First-principles data

Calculations on beta-SrCN₂ in R-3m, #166 with DD-r2SCANH with spin-orbit coupling yield a DD-r2SCANH minimum direct gap minus fundamental gap of 1.01 eV.
Calculations on Tm2O3 in R-3c with DD-r2SCANH (remark: 4f levels left out) yield a DD-r2SCANH minimum direct gap minus fundamental gap of 0.08 eV.